CaMn2Si2C [P4/mmm] by r²SCAN => field gradient Vzz (Ca) -1.37 ×10²¹ V/m², field gradient's asymmetry (Ca) 0.00, quadrupole coupling size (Ca) 1.36 MHz, highest NQR line (Ca) 0.290 MHz, field gradient Vzz (Mn) 5.80 ×10²¹ V/m², field gradient's asymmetry (Mn) 0.99
La3Mg2Co2 [C2/m] by r²SCAN => field gradient Vzz (Mg) 0.99 ×10²¹ V/m², field gradient's asymmetry (Mg) 0.93, quadrupole coupling size (Mg) 4.76 MHz, highest NQR line (Mg) 1.27 MHz, field gradient Vzz (Co) -3.44 ×10²¹ V/m², field gradient's asymmetry (Co) 0.74